Computed values

## AuScY2 (Imm2), (010) surface, 5.1 Å film
DFT (r2SCAN) results
work function: 3.28 eV